Calculated properties

C$_6$H$_{12}$FeN$_8$O$_8$ in #2 was studied in HSE06, where its clamped-ion dielectric permittivity ε(∞) equals 3.06, its index of refraction (n) equals 1.75, its n$_{max}$ − n$_{min}$ equals 0.500, its reflectance R (hν < E$_g$) equals 0.074 and its electronic polarisability equals 31.8 Å³ per formula unit.

Y$_2$RhGe$_2$ in #12 was studied in r²SCAN, where its Re ε$_r$ at 633 nm wavelength equals 3.1 and its imaginary part of the dielectric function at 633 nm equals 16.

Within r²SCAN, MgRuIr$_2$Ga$_4$ in #166 is found to have a Bader volume averaged over Mg sites of 5.1 Å^3, a Bader volume averaged over Ru sites of 16.1 Å^3, a Bader volume averaged over Ir sites of 22.0 Å^3 and a Bader volume averaged over Ga sites of 12.2 Å^3.

Hf$_4$N$_3$ in #12 was studied in r²SCAN, where its ħω_p (intraband, unscreened) equals 3.91 eV, its smallest principal Drude plasma energy ħω_p equals 3.47 eV, its energy of the lowest-lying plasmon equals 17.69 eV, its solar energy absorption of an opaque layer equals 51 %, its visible light transmission (VLT) through a 10 nm film equals 32 % and its spectral extent of optical hyperbolicity equals 0.00 eV.

Within r2SCAN+rVV10, the 2D heterostructure In2Se3-tet/Mo$_{0.25}$W$_{0.75}$Te$_2$ is found to have an areal binding energy of 14.50 meV/Å^2, a van der Waals gap of 3.678 Å and an interface dipole energy of 0.043 eV.

Cs$_2$IrAgH$_6$ in #164 was studied in r2SCAN + SOC, where its spin splitting ΔE$_{VB}$ equals 0.00 meV, its coefficient α of the SOC-induced valence-band spin splitting equals 0.00 eV Å, its CB spin splitting equals 0.00 meV and its conduction-band spin-splitting coefficient α equals 0.00 eV Å.

Within HSE06, NbNiCo$_4$ in #216 (at the lattice parameters of NbRhCo$_4$) is found to have a N(E) within ~0.2 eV of E$_F$ of 0.699 states/eV per atom, a degree of spin polarisation around E$_F$ of -54.86 % and a maximum atom-resolved spin moment of 2.140 Bohr magnetons.

Ti$_2$CSb in #166 was studied in r²SCAN, where its Fermi-level density of states g(E$_F$) in the presence of SOC equals 0.76 per eV per atom.

Holes in Sr$_2$TaO$_3$N in #63 was studied in r2SCAN + SOC, where its Seebeck coefficient (1e+18 cm⁻³ doping, 300 K) equals 531 μV/K, its Seebeck coefficient (1e+19 cm⁻³ doping, 300 K) equals 333 μV/K, its Seebeck coefficient (1e+20 cm⁻³ doping, 300 K) equals 138 μV/K and its Seebeck coefficient (1e+21 cm⁻³ doping, 300 K) equals 20 μV/K.

antifluorite potassium hexabromorhenate in #225 was studied in r2SCAN+rVV10, where its electric field gradient (EFG) V$_{zz}$ at potassium nuclei equals 0.006 ×10²¹ V/m², its η of the EFG at K equals 0.00, its unsigned quadrupole coupling constant (QCC) of K equals 0.0083 MHz, its maximum potassium nuclear quadrupole resonance (NQR) frequency equals 0.0041 MHz, its electric field gradient (EFG) V$_{zz}$ at bromine nuclei equals 30.4 ×10²¹ V/m² and its η of the EFG at Br equals 0.01.

Within r2SCAN+rVV10, a (010)-oriented La$_3$InTe$_6$ surface in #36 (top layer 2 Te, then Te) is found to have a tensile surface stress τ averaged over in-plane directions of 0.8 N/m.

CaNi$_4$O$_8$ in #166 was studied in r2SCAN+U shifted to the HSE06 gap, where its real part of the refractive index at 589 nm with the electric field perpendicular to c equals 2.99 and its RI at 589 nm (along c) equals 2.31.

GaN covered by a-Al$_{0.9}$Y$_{0.1}$O$_{1.5}$ was studied in r²SCAN (remark: a learned potential made the glass), where its mass density of the insulator equals 3.18 g cm⁻³ and its high-frequency dielectric constant of the insulator equals 2.76.

BaSr2CaNi in P4/mmm was studied in r²SCAN, where its Ba 5p orbital occupancy per atom equals 6.0, its DOS-weighted average of E − E$_F$ over occupied Ba 5p states equals -14.86 eV, its Ni 3d orbital occupancy per atom equals 9.2 and its DOS-weighted average of E − E$_F$ over occupied Ni 3d states equals -1.35 eV.

Within r²SCAN, AgGaCr$_2$O$_8$ in #147 is found to have an electric field gradient (EFG) V$_{zz}$ at silver nuclei of -7.10 ×10²¹ V/m², a η of the EFG at Ag of 0.00, an electric field gradient (EFG) V$_{zz}$ at gallium nuclei of -0.55 ×10²¹ V/m², a η of the EFG at Ga of 0.00, an unsigned quadrupole coupling constant (QCC) of Ga of 2.28 MHz and a maximum gallium nuclear quadrupole resonance (NQR) frequency of 1.14 MHz.

Si on N's site in Zr3N4 in Pnma (site 4c at 0.01 0.25 0.77) was studied in r2SCAN with HSE06 band edges (remark: further charges may be stable), where its number of unpaired electrons in the +3 charge state equals 0.00, its number of unpaired electrons in the +1 charge state equals 0.00 and its number of unpaired electrons in the 0 charge state equals 1.